Simulation summary

Crystal  Symmetry  Functional  Result
Co2NBr  C2  r2SCAN+rVV10  volume of the conventional unit cell 241.8 Å³; number of atoms in the cell 16
LiMg2Tl  Fm-3m, No. 225  r2SCAN  cell volume V 329.8 Å³; number of atoms in the cell 16; volume per atom 20.61 Å³
KLiMn2O4  Pmm2  SevenNet-0 (machine-learned potential)  unit cell volume 101.2 Å³; number of formula units Z 1; volume per atom 12.65 Å³
Zr4PtGe  I422, No. 97  OFR2  conventional cell volume (Z = 2) 237.7 Å³; volume per atom 19.81 Å³
CaZn2P2  P-3m1, No. 164  SCAN  unit cell volume 94.10 Å³; number of formula units Z 1; volume per atom 18.82 Å³
Be2AuGaSe4  I-42m, No. 121  r2SCAN  volume of the conventional unit cell 330.2 Å³; number of atoms in the cell 16; volume per atom 20.64 Å³
Pt2Pd3  I4/mmm  EAM (force field)  unit cell volume (10 atoms) 147.1 Å³; volume per atom 14.71 Å³
Be10Mn3O16  P2/m, No. 10  r2SCAN+U  cell volume (29 atoms) 221.9 Å³
AgTmGe2S4  Pm, No. 6  r2SCAN+rVV10  conventional cell volume (8 atoms) 165.1 Å³
ZrTiS6  Pm, No. 6  LDA  unit cell volume 147.9 Å³; number of formula units Z 1; volume per atom 18.49 Å³
C11H11NO3S  P-1, No. 2  r2SCAN+rVV10  unit cell volume (54 atoms) 494.6 Å³; volume per atom 9.160 Å³
Ir2ZnGe  Fm-3m, No. 225  PBEsol  unit cell volume 218.8 Å³; number of formula units Z 4; volume per atom 13.67 Å³